Q: What does r2SCAN+rVV10 give for wurtzite-derived N3SbZn2?
A: The magnetization M is 0.0 μ_B/atom.

Task: estimate the r2SCAN result for the Ca-Y-Pd-Cu compound CaYPdCu in P4/nmm.
Answer: magnetization M 0.0 μ_B/atom

Task: estimate the r2SCAN result for NaCdF3 (sodium cadmium fluoride) in Pnma.
Answer: magnetization M 0.0 μ_B/atom

Task: estimate the r2SCAN result for orthorhombic EuHfO3.
Answer: magnetization M 0.0 μ_B/atom

Task: estimate the r2SCAN+rVV10 result for Ca3Ge2SnTe6 in Pm.
Answer: magnetization M 0.0 μ_B/atom

Task: estimate the r2SCAN result for ordered Ta0.5Nb0.5C in R-3m.
Answer: magnetization M 0.0 μ_B/atom

Q: What does r2SCAN give for ReGaSi (rhenium gallium silicide) in P4/mmm?
A: The magnetization M is 0.0 μ_B/atom.

Q: What does r2SCAN give for the Y-Fe-Co compound YFe2Co3 in P6/mmm?
A: The magnetization M is 1.6 μ_B/atom.

Q: What does r2SCAN give for AgHg2GaO4 (silver mercury gallium oxide) in P2/m?
A: The magnetization M is 0.0 μ_B/atom.

Task: estimate the r2SCAN result for Ag2HgI2Br2 in C2.
Answer: magnetization M 0.0 μ_B/atom

Q: What does PBE give for BeN2Si in P21/m?
A: The magnetization M is 0.0 μ_B/atom.

Task: estimate the r2SCAN+rVV10 result for RbAuBr6 (rubidium gold bromide) in F-43m.
Answer: magnetization M 0.0 μ_B/atom

Task: estimate the r2SCAN result for SrCo12B6 (strontium cobalt boride) in R-3m.
Answer: magnetization M 0.5 μ_B/atom

Experiment gives GdFe2 (Fd-3m) a saturation moment per atom of 1.2 μB (C15 Laves (MgCu2 type)).
Q: What does r2SCAN give for C15 GdFe2 in Fd-3m?
A: The magnetization M is 1.1 μ_B/atom.

Task: estimate the HSEsol result for Sr3BiO3Br3 in Cm.
Answer: magnetization M 0.0 μ_B/atom

Task: estimate the r2SCAN result for Na2S (sodium sulfide) in P4/nmm.
Answer: magnetization M 0.0 μ_B/atom